Simulation summary

Cs2CaTa6Cl18 (space group R-3) / r2SCAN meta-GGA / closest Ta–Cl contact distance 2.46 Å / closest Ca–Cl contact distance 2.78 Å / closest Cs–Cl contact distance 3.62 Å
orthorhombic MgSe (space group Pmmn) / r2SCAN+rVV10 / closest Mg–Se contact distance 2.55 Å